With r2SCAN meta-GGA, we obtain for monoclinic Li₃Ni₇TiO₁₁(312) in Cm a specific surface energy of 0.93 J/m^2.

Calculations on cubic Rb₂AgFeF₆ in Fm3̄m with r2SCAN+U yield a net spin moment of 0.00 μB per atom.

With r2SCAN shifted to the HSE06 gap, we obtain for monoclinic Na₃Li₂IO₆ in C2/m a refractive index at 589 nm for light polarized along a of 1.67, a RI at 589 nm (along b) of 1.69 and a RI (λ = 589 nm, ⊥ ab plane) of 1.70.

Calculations on NaCl-type gadolinium phosphide with r2SCAN meta-GGA yield a net spin moment of 3.50 μB per atom.

With r2SCAN+rVV10, we obtain for amorphous Bi60Te40 oxide (remark: a learned potential made the glass) a density ρ of 7.394 g/cm^3, a Young's modulus E of 41.974 GPa, a mean coordination of the cations of 4.959, an avg. bond length of 2.219 Å and a formation energy of -1.247 eV per atom.

With r2SCAN+rVV10, we obtain for La6SnSe3S2 in C2/m an optical reflectivity R at 450 nm of 25 %, an optical reflectivity R at 550 nm of 28 %, an optical reflectivity R at 633 nm of 30 % and an optical reflectivity R at 650 nm of 31 %.

Calculations on LuSc3O6 in R-3 with r2SCAN0 yield an energy at which optical absorption first reaches 10 per micrometre of 7.417 eV, a reflectivity R(λ = 589 nm) of 9.310 %, an index of refraction at 589 nm of 1.878, an optical extinction coefficient at a wavelength of 589 nm of 0.000, an index of refraction at 193 nm of 2.218 and an optical extinction coefficient at a wavelength of 193 nm of 0.000.

Calculations on rhombohedral Sr₂MnBr₆ in R3̄ with rev-vdW-DF2 yield a maximum spin magnetic moment on a single atom of 4.399 Bohr magnetons.

Calculations on rhombohedral SrNiIrZn in R3m with r2SCAN meta-GGA yield a NN Ni–Ir separation of 2.45 Å, a NN Ir–Zn separation of 2.50 Å and a NN Sr–Ni separation of 2.96 Å.

Calculations on tetragonal Mg₅Ag in P4/mmm with r2SCAN meta-GGA yield a hyperbolic bandwidth of 0.00 eV and a mean imaginary dielectric constant ε₂ due to interband transitions at wavelengths of 800 to 2500 nm of 56.

Calculations on tetragonal CuIn₂AsS₂ in I4̄m2 with r2SCAN meta-GGA yield an optical dielectric constant (real part, 633 nm) of 8.6 and an Im(ε) at 633 nm of 2.9.

Calculations on n-type carriers in cubic LaY₃O₆ in Ia3̄ with r2SCAN + SOC yield a maximum power factor per unit relaxation time (PF/τ) for Seebeck magnitudes ≥ 100 μV/K at 300 K of 5.1 ×10¹⁰ W/(m K² s).

With TASK, we obtain for orthorhombic BaSr₃Mg₂S₄Br₄ in Amm2 a theoretical bandgap of 4.14 eV.

Calculations on rhombohedral K₃Sc₂AlSb₃H₃ in R3 with r2SCAN meta-GGA yield a frequency of the lowest Γ-point optical mode (negative values denote imaginary frequencies) of 36.11 cm-1, an ε∞ (isotropic average) of 5.905 and an orientationally averaged refractive index in the long-wavelength limit of 2.430.

With GGA-PBEsol, we obtain for rhombohedral CoNi in R3̄m a net spin moment of 1.12 μB per atom. In the lab, CoNi (Fm-3m) shows a saturation moment per atom of 1.2 μB (extrapolated to 0 K and infinite field, magnetic induction).

With r2SCAN+rVV10, we obtain for β-LuAlB₄(221) a work function of 4.16 eV.

With r2SCAN meta-GGA, we obtain for a neutral Ag vacancy in AgZnCr4Se8 in F-43m (Ag-rich) an E_form of 0.88 eV.

Calculations on monoclinic Zn₂Si₂SbAs₃ in C2 with HSE06 hybrid DFT yield a theoretical bandgap of 1.39 eV.

With r2SCANh, we obtain for monoclinic Ca₄Sn₂TeSe₅ in C2/m a theoretical lowest direct bandgap of 1.906 eV.

Calculations on fcc silver(100) on a cubic strontium oxide (100) substrate with r2SCAN+rVV10 with HSE06 band edges (remark: this method failed a lab check: a barrier's change between two metals on one substrate) yield an electron injection barrier of 2.41 eV and a hole injection barrier of 2.37 eV.

With DD-RSH-CAM, we obtain for interstitial tantalum in M-type lutetium tantalate a (0/1+) level relative to the valence band maximum of 5.09 eV, a donor ionization energy (0/1+) of 1.84 eV, an acceptor ionization energy (1-/0) of 5.43 eV and a (1-/0) level's depth below the conduction band minimum of 1.51 eV.

Calculations on orthorhombic Ti₂Cr in Cmcm (biaxial ε∥ = -0.5%, (001) plane) with r2SCAN meta-GGA yield a maximum distance from Cr to its first-shell neighbors of 2.454 Å and a relative change in the (001) interplanar spacing of 0.486 %.

Calculations on tetragonal ScTaFe₂ in P4/mmm with r2SCAN meta-GGA yield a number of 3d electrons per scandium atom in filled states of 2.0, an occupied Sc 3d band center relative to the Fermi level of -2.12 eV, a number of 5d electrons per tantalum atom in filled states of 4.0, an occupied Ta 5d band center relative to the Fermi level of -2.63 eV, a number of 3d electrons per iron atom in filled states of 7.0 and an occupied Fe 3d band center relative to the Fermi level of -1.70 eV.

With r2SCAN meta-GGA, we obtain for tetragonal Ti₄Rh₄Pt₅ in I4/m a Ti 3d projected DOS at the Fermi level (states/eV per Ti atom) of 0.54, a Rh 4d projected DOS at the Fermi level (states/eV per Rh atom) of 0.53 and a Pt 5d projected DOS at the Fermi level (states/eV per Pt atom) of 0.26.